First-principles data

Hg₂MgPd₅ in Cmmm, no. 65 by r2SCAN -> total magnetic moment 0.00 μB per formula unit
CaLa3Rh4O14 in Pmna by r2SCAN (remark: the magnetic order is undecided) -> magnetic moment per formula unit 0.00 μB